DFT results

Calculations on C5H5Br3GaN (space group P21/c) with r²SCAN+rVV10 yield a hole mass (at 12° from a) of 4.4 m_e, a hole mass (at 12° from the normal to the ab plane) of 14 m_e and a hole mass (along b) of 48 m_e.
Calculations on Rh₄Sc₃Ge (space group P4/mmm, tetragonal) with DFT-r2SCAN yield a plasma frequency of 3.57 eV, a rms Fermi velocity of 4.37 ×10⁵ m/s, a resistivity times mean free path of 18.1 ×10⁻¹⁶ Ω m², a lowest plasma frequency of 3.43 eV, a highest plasma frequency of 3.64 eV and a resistivity times mean free path along best axis of 17.2 ×10⁻¹⁶ Ω m².
With r²SCAN+rVV10, we obtain for a ScNi₂(100)/TeO₂(100) stack (remark: this method failed a lab check: work of separation) a work of separation of 4.07 J/m².
Calculations on BiAg₃Y₂S₆(201̄) surface (space group C2/m, monoclinic) (top layer a half layer of Ag, then Ag and 3 S, from the bulk band edges) with DFT-r2SCAN yield a surface electron affinity of 3.1 eV.
With DFT-r2SCAN, we obtain for AgCu₄Yb (space group F4̄3m, cubic) a mean Bader basin volume (Yb) of 14.4 Å³, a mean Bader basin volume (Cu) of 13.7 Å³ and a mean Bader basin volume (Ag) of 19.0 Å³.
With DFT-r2SCAN, we obtain for Sr2Mo2O5 (space group I4/mmm) an energy above competing phases of 68 meV/atom, a cohesive energy of 5.69 eV/atom and a states at Fermi level of 0.33 per eV per atom.
Calculations on TaYb₃O₆ (space group C2/m, monoclinic) with DFT-r2SCAN yield a nearest neighbours (Ta–O) of 1.99 Å and a nearest neighbours (Yb–O) of 2.23 Å.
With r²SCAN+rVV10, we obtain for a CuInSe₂(101)/MgF₂(110) stack a work of separation of 0.571 J/m², a shortest distance across of 2.29 Å and an interface dipole of 0.449 eV.
With r²SCAN+rVV10 with HSE06 band edges, we obtain for B replacing C in Sc₂CF₂ (space group P3̄m1, trigonal) an emission width at 300 K (hole capture at charge -1) of 0.48 eV.
With DFT-PBEsol, we obtain for ordered AlAs₀.₂Sb₀.₈ (space group I4̄, tetragonal) a lowest optical phonon at the zone centre (negative if imaginary) of 79.03 cm⁻¹, a mean electronic relative permittivity of 11.68 and a long-wavelength refractive index (mean over directions) of 3.417.
With r²SCAN with spin–orbit coupling, we obtain for electrons in P4ON6 (space group Pnnm) a Seebeck coefficient at 900 K (doping 1e+18 per cm³) of -692 μV/K, a Seebeck coefficient at 900 K (doping 1e+19 per cm³) of -494 μV/K, a Seebeck coefficient at 900 K (doping 1e+20 per cm³) of -297 μV/K and a Seebeck coefficient at 900 K (doping 1e+21 per cm³) of -120 μV/K.
Calculations on CuNpTiS4 (space group Imma) with DFT-r2SCAN yield a volume of 21 Å³/atom.
With v2-sregTM, we obtain for Ga₅NiMn₄ (space group P4/mmm, tetragonal) (same cell size and shape as Mn₄NiAl₅) a density of states within about 0.2 eV of the Fermi level of 0.452 states/eV per atom, a spin polarisation near the Fermi level of -20.10 % and a largest spin moment on one atom of 2.596 μB.
With r²SCAN with HSE06 band edges, we obtain for an YPb₃/Si(111) stack (remark: this method failed its lab check) an electron barrier of 0.24 eV and a hole barrier of 0.88 eV.
Calculations on Ga₄MgS₇ (space group Pmn2₁, orthorhombic) with DFT-HSE06 yield a theoretical band gap of 3.5 eV.
Calculations on InSbS₃ (space group Cmc2₁, orthorhombic) (+1.2% [010] uniaxial strain) with r²SCAN+D3(BJ) (remark: without LO-TO splitting) yield a highest zone-center phonon of 319 cm-1.